Calculations on VFe5Al4 (P4/mmm) with DFT-r2SCAN yield a second-order elastic constant C11 of 321 GPa, a second-order elastic constant C12 of 81.1 GPa, a second-order elastic constant C13 of 108 GPa, a second-order elastic constant C33 of 215 GPa, a second-order elastic constant C44 of 119 GPa and a second-order elastic constant C66 of 74.8 GPa.

Calculations on Cu2ZrTeS2 (C2/m) with DFT-r2SCAN yield a second-order elastic constant C44 of 16.2 GPa, a second-order elastic constant C55 of 19.2 GPa, a second-order elastic constant C66 of 19.1 GPa, a second-order elastic constant C15 of 15.9 GPa, a second-order elastic constant C25 of 7.7 GPa and a second-order elastic constant C35 of 8.6 GPa.

With r2SCAN+U, we obtain for Ba2Fe3HP6O22 (P-1) a second-order elastic constant C45 of 7.3 GPa, a second-order elastic constant C46 of -11.8 GPa and a second-order elastic constant C56 of -4.8 GPa.

Calculations on CaAg2AlF8 (P2/m) with DFT-r2SCAN yield a second-order elastic constant C46 of 2.5 GPa.

Calculations on LaPtAg (Pnma) with DFT-r2SCAN yield a second-order elastic constant C44 of 34.5 GPa, a second-order elastic constant C55 of 25.8 GPa and a second-order elastic constant C66 of 36.0 GPa.

With DFT-r2SCAN, we obtain for BaCu2BS4 (I-42m) a second-order elastic constant C11 of 118 GPa, a second-order elastic constant C12 of 77.1 GPa, a second-order elastic constant C13 of 54.2 GPa, a second-order elastic constant C33 of 84.0 GPa, a second-order elastic constant C44 of 28.6 GPa and a second-order elastic constant C66 of 55.2 GPa.

Calculations on BiAsO3 (P2_1/m) with r2SCAN+rVV10 yield a second-order elastic constant C44 of 14.5 GPa, a second-order elastic constant C55 of 15.8 GPa, a second-order elastic constant C66 of 24.1 GPa, a second-order elastic constant C15 of -2.9 GPa, a second-order elastic constant C25 of -0.2 GPa and a second-order elastic constant C35 of -7.3 GPa.

With DFT-r2SCAN, we obtain for Ca2MgBiN (P4/mmm) a second-order elastic constant C11 of 130 GPa, a second-order elastic constant C12 of 17.7 GPa, a second-order elastic constant C13 of 40.1 GPa, a second-order elastic constant C33 of 127 GPa, a second-order elastic constant C44 of 67.3 GPa and a second-order elastic constant C66 of 44.1 GPa.

Calculations on Sr3MgRh3 (Cmcm) with DFT-r2SCAN yield a second-order elastic constant C11 of 85.2 GPa, a second-order elastic constant C12 of 33.5 GPa, a second-order elastic constant C13 of 38.9 GPa, a second-order elastic constant C22 of 74.1 GPa, a second-order elastic constant C23 of 43.6 GPa and a second-order elastic constant C33 of 90.3 GPa.

Calculations on Ta2MoMn (Pmma) with DFT-r2SCAN yield a second-order elastic constant C44 of 79.9 GPa, a second-order elastic constant C55 of 140 GPa and a second-order elastic constant C66 of 92.4 GPa.

With r2SCAN+rVV10, we obtain for Sc5Sb4Te (Immm) a second-order elastic constant C11 of 127 GPa, a second-order elastic constant C12 of 23.7 GPa, a second-order elastic constant C13 of 64.7 GPa, a second-order elastic constant C22 of 172 GPa, a second-order elastic constant C23 of 23.7 GPa and a second-order elastic constant C33 of 126 GPa.

Calculations on K2PdO2 (Immm) with DFT-r2SCAN yield a second-order elastic constant C11 of 201 GPa, a second-order elastic constant C12 of 38.7 GPa, a second-order elastic constant C13 of 33.0 GPa, a second-order elastic constant C22 of 124 GPa, a second-order elastic constant C23 of 26.1 GPa and a second-order elastic constant C33 of 88.2 GPa.

Calculations on Bi2CuVO7 (P-1) with DFT-r2SCAN yield a second-order elastic constant C44 of 34.9 GPa, a second-order elastic constant C55 of 36.9 GPa, a second-order elastic constant C66 of 45.2 GPa, a second-order elastic constant C14 of -0.8 GPa, a second-order elastic constant C15 of 30.3 GPa and a second-order elastic constant C16 of 5.5 GPa.

With DFT-r2SCAN, we obtain for Mo2Pt9Zn (P4/mmm) a second-order elastic constant C11 of 358 GPa, a second-order elastic constant C12 of 213 GPa, a second-order elastic constant C13 of 208 GPa, a second-order elastic constant C33 of 349 GPa, a second-order elastic constant C44 of 120 GPa and a second-order elastic constant C66 of 121 GPa.

With DFT-r2SCAN, we obtain for AgBiSF2 (Cmcm) (remark: elastically unstable) a second-order elastic constant C11 of 89.5 GPa, a second-order elastic constant C12 of 23.3 GPa, a second-order elastic constant C13 of 51.0 GPa, a second-order elastic constant C22 of 43.0 GPa, a second-order elastic constant C23 of 39.2 GPa and a second-order elastic constant C33 of 129 GPa.

Calculations on YPtGa6 (P4/mmm) with DFT-r2SCAN yield a second-order elastic constant C11 of 121 GPa, a second-order elastic constant C12 of 69.1 GPa, a second-order elastic constant C13 of 88.6 GPa, a second-order elastic constant C33 of 124 GPa, a second-order elastic constant C44 of 28.5 GPa and a second-order elastic constant C66 of 20.0 GPa.